Computed values

Pt2SnS6 (C2/m), Sn vacancy; HSE06 hybrid DFT (remark: further charges may be stable); donor level (+/0) above Ev: 0.18 eV; donor level (+/0) below Ec: 1.75 eV; transition level (0/2-) above Ev: 1.62 eV; transition level (0/2-) below Ec: 0.31 eV
Mn₂GeSe₄ (Cmmm, orthorhombic); r2SCAN+rVV10 (remark: not the ground state); E_form: -0.6 eV per atom
Au₄PtSc₅ (P4/mmm, tetragonal); r2SCAN meta-GGA; elastic constant C11: 163 GPa; elastic constant C12: 104 GPa; elastic constant C13: 102 GPa; elastic constant C33: 162 GPa; elastic constant C44: 53.4 GPa; elastic constant C66: 52.6 GPa
Na2CdGeF8 (Cmmm); r2SCAN shifted to the HSE06 gap; n∞: 1.41; electronic dielectric constant: 1.99; n at 589 nm: 1.42; static electronic birefringence: 0.029; Δn(589 nm): 0.031; Abbe coefficient: 85
Ir₂Si(100)/AlInP₂(100) [zincblende (110)] contact; r2SCAN+rVV10 with HSE06 band edges (remark: this method failed a lab check: a barrier's change between two metals on one substrate); Schottky barrier height for electrons: 1.17 eV; Schottky barrier height for holes: 1.02 eV
Ga₂AgAsSe₂ (I4̄m2, tetragonal), Sr_{Ag}, in the growth environment that most promotes this defect; r2SCAN+rVV10 with HSE06 band edges; defect formation energy of the +1 charge state for EF at the valence band edge: 1.20 eV; defect formation energy of the 0 charge state for EF at the valence band edge: 2.10 eV
ordered Cd₀.₇₅Hg₀.₂₅S₀.₇₅Te₀.₂₅ (Pmm2, orthorhombic); evGW0@r2SCAN; calculated E_gap: 0.9 eV
Sr2ZnHfSe5 (Cmc21); r2SCAN+rVV10; conduction-band effective mass along a: 0.19 m_0; electron effective mass along the c axis: 1.0 m_0; electron m* (∥ b): 5.5 m_0
CuLiCO₃ (Ibca, orthorhombic); r2SCAN shifted to the HSE06 gap; n∞: 1.85; electronic dielectric constant: 3.41; n at 589 nm: 1.90; static electronic birefringence: 0.064; Δn(589 nm): 0.105; Abbe coefficient: 21
CoPd3Ge4 (Pm); r2SCAN meta-GGA (remark: metallic, and in good metals electrons carry most of the heat); bulk-to-shear modulus ratio: 2.29; longitudinal speed of sound: 4.83 km/s; transverse speed of sound: 2.53 km/s; Debye-averaged speed of sound: 2.83 km/s; Debye temperature: 339 K; amorphous limit of the lattice thermal conductivity: 0.89 W/(m·K)
Zn₃SeS₂ (Cc, monoclinic), F_{S}, 4a site (0.39, 0.25, 0.63), most favorable growth conditions for the defect; r2SCAN with HSE06 band edges; defect formation energy at mid-gap: 1.02 eV
bismuth telluride (Bi₂Te₃) (P3̄m1, trigonal), temperature: 600, bands: hse06, doping: 19; Boltzmann transport at a constant relaxation time (r2SCAN's bands fitted to HSE06's, with spin-orbit coupling); CRTA Seebeck coefficient α at 600 K for 10¹⁹ cm⁻³ electron doping: -111 μV/K; m*_cond (10¹⁹ electrons/cm³, 600 K): 0.18 m_0; Nv*K* (n-type, 10¹⁹ cm⁻³, 600 K): 1.9; n-type PF_max (600 K, τ = 10 fs): 6.8 μW/(cm K²); doping-optimised n-type power factor along the most favourable axis at 600 K for a 10 fs scattering time: 10.3 μW/(cm K²); n-type PF_best/PF_worst at 600 K and the optimal doping for the best axis: 1000
Cr₂Sr₂CsF₁₁ (I4/mmm, tetragonal); r2SCAN+U; B0: 48 GPa
spinel magnesium cobaltite; r2SCAN meta-GGA; αV/3 at room temperature (r2SCAN, full QHA): 4.6 10⁻⁶/K; r²SCAN fraction of the positive part of CTE(300 K) compensated by modes with γi < 0: 5 %; ratio of lattice thermal conductivity to coefficient of linear thermal expansion at room temperature (r2SCAN): 14.23 MW/m
NaTa₀.₅Sb₀.₅O₃/lead titanate heterostructure, strained to CaZr₀.₅Ge₀.₅O₃ (001); a dielectric-dependent hybrid with spin–orbit coupling (remark: this method failed a lab check: barrier for electrons); conduction band discontinuity ΔEc (positive if higher in PbTiO₃): -1.19 eV
Cr₂MgSe₄ (Fd3̄m, cubic), at a temperature of 300 K; r2SCAN meta-GGA; median heat-carrier MFP: 130 nm; median speed of heat-carrying phonons: 2.5 km/s; median lifetime of heat-carrying phonons: 52 ps